DFT results

Within r2SCAN, ScBN$_{2}$ [P2/m] is found to have a unit-cell volume (12 atoms) of 122.9 Å³.

Within PBEsol, InGa$_{3}$N$_{4}$ [Pm] is found to have a unit cell volume (8 atoms) of 98.65 Å³.

Within RPBE, Ti2MoAl5 [P4/mmm] is found to have a cell volume (8 atoms) of 128.3 Å³.

PtZr [Pm-3m] was studied in LAK, where its cell volume equals 38.68 Å³ and its number of formula units Z equals 1.

half-Heusler sodium zinc antimonide [F-43m] was studied in HSE06, where its cell volume V (Z = 4) equals 281.0 Å³.

dilithium telluride [P4/nmm] was studied in r2SCAN, where its conventional cell volume equals 128.9 Å³, its number of atoms in the cell equals 6 and its volume per atom equals 21.49 Å³.

Within MACE-MPA-0 (machine-learned potential), zinc-blende tin monocarbide [F-43m] is found to have a volume of the conventional unit cell (Z = 4) of 128.5 Å³.

W$_{2}$SeS$_{3}$ [P-6m2] was studied in r2SCAN+D4, where its unit cell volume equals 229.2 Å³ and its number of atoms in the cell equals 12.